Calculated properties

| Formula | Symmetry | Functional | Result |
|---|---|---|---|
| La11Ni4Ge6 | No. 12 | r²SCAN | La 5d partial density of states at the Fermi level per eV per La atom 0.64; La 4f partial density of states at the Fermi level per eV per La atom 0.052; Ni 3d partial density of states at the Fermi level per eV per Ni atom 0.27; Ge 4s partial density of states at the Fermi level per eV per Ge atom 0.007; Ge 4p partial density of states at the Fermi level per eV per Ge atom 0.18 |
| HfTiSi2O8 | No. 119 | r²SCAN | shortest Si–O distance 1.61 Å; shortest Ti–O distance 2.03 Å; shortest Hf–O distance 2.08 Å |
| ThGa2 | No. 191 | r²SCAN | N(E_F) including spin-orbit coupling 0.17 per eV per atom |
| Sb4Te | No. 166 | r2SCAN+D4 | mass density 6.55 g/cm3; density of states at the Fermi level 0.33 per eV per atom |
| LaRuIrGe2 | No. 119 | r²SCAN | average partial charge on lanthanum by Bader partitioning 1.61 e; average partial charge on ruthenium by Bader partitioning -0.48 e; average partial charge on iridium by Bader partitioning -1.03 e; average partial charge on germanium by Bader partitioning -0.05 e |
| PbFeO(BO3) | Pnma | r2SCAN+U+rVV10 | mass density 6.46 g/cm3; decomposition energy (negative if stable) -1 meV per atom |
| Cs2U2W2O13 | P-1 | r²SCAN | m*_h (10° off [01−1]) 4.2 mₑ; m*_h (14° off [011]) 6.3 mₑ |
| CdTe(110) (F-43m)/Si3N4(10-10) (P31c) junction | - | r2SCAN+rVV10 | work of separation W_sep 1.06 J/m^2; smallest cross-interface atomic separation 2.18 Å; interface dipole potential -0.23 eV |